Computed values

| crystal | method | energy per atom referenced to the I-42d structure [meV per atom] |
|---|---|---|
| orthorhombic silicon disulfide | rev-vdW-DF2 | 7.18 |